Calculated properties

## δ-HfN, dilute Ba substituting for Hf
r²SCAN results
remark: with a chemical potential of -1.16 eV for the replaced atom
ΔH_sol (elemental solute reference): 3.99 eV

## Ag2BeSiSe4 (space group I-4), Ag vacancy defect, multiplicity 2, Wyckoff letter c, fractional position 0, 0.5, 0.25
r²SCAN with HSE06 band edges results
E(0/-1) - E_VBM: 0.09 eV
E_CBM - E(0/-1): 2.35 eV